Calculated properties

At the DFT (r2SCAN) level, the silver cadmium tin telluride Ag₂CdSnTe₄ (space group I4̄) shows a formation energy from the elements of -0.27 eV/atom.

At the DFT (r2SCAN) level, the lead magnesium tin telluride Pb₂MgSnTe₄ (space group R3m) (-2% biaxial strain in the (11-20) plane) shows a lowest q = 0 optical phonon frequency ν_opt (minus sign if imaginary) of 28.56 cm^-1.

At the r2SCAN+rVV10 level, FrBiS2 (space group R-3m) shows a formation energy relative to the convex hull of 0.0 meV atom⁻¹, a theoretical density of 6.67 g/cc and a formation energy per atom including spin-orbit coupling of -0.805 eV/atom.

According to r2SCANh, TlAg6Cu6Al11S24 (space group C2) has a magnetization M of 0.00 μB/atom.

According to DFT (r2SCAN), the sodium thallium ruthenium oxide Na₃Tl₂RuO₆ (space group C2/m) has a density of states at the Fermi energy including spin-orbit interaction of 0.21 per eV per atom.

According to DFT (r2SCAN), ScPd4Ga (space group C2/m) has an unscreened Drude plasma frequency ħω_p of 4.83 eV, a smallest principal value of unscreened ħω_p of 4.62 eV, a Q_LSP (−ε′/ε″) at 633 nm of 0.05, a total solar absorptance of an opaque surface of 42 %, a luminous transmittance of a 10 nm thick film of 26 % and a width of the hyperbolic region of 0.00 eV.

According to hybrid DFT (HSE06), the scandium hafnium phosphide ScHfP₂ (space group I4₁/amd) has a mean density of states in a window of roughly ±0.2 eV centred on EF of 0.289 states/eV per atom.

At the r2SCAN+rVV10 level, the tin telluride SnTe₅ (space group P2/m) shows a mean atomic volume of 32.2 Å3/atom.

According to r2SCAN+U, the radium chromium titanium oxide Ra₂Cr₂Ti₄O₁₃ (space group C2/m) has a formation energy relative to the convex hull of 0.0 meV atom⁻¹, a theoretical density of 5.87 g/cc and a formation energy per atom including spin-orbit coupling of -3.107 eV/atom.

At the HSE06@PBE level, an ultrathin sheet of tin lead selenide SnPbSe₂ (remark: doubtful) shows a conduction band minimum below the vacuum level of 3.92 eV.

According to DFT (r2SCAN), Zr₂PtAu intermetallic (space group P2₁/m) has a CIELAB lightness L* of 77, a CIE 1976 a* coordinate of 0.00, a b* of 8 and a chroma (C*ab) of 8.

At the r2SCAN+D3(BJ) level, the yttrium scandium indium nitride YSc₄InN₆ (space group Pm) (remark: doubtful: it includes the strain energy of another functional's geometry) shows an energy of mixing ΔE_mix (reference states: Sc₅InN₆ and Y₅InN₆, both in space group P2/m) of 27.77 meV atom⁻¹.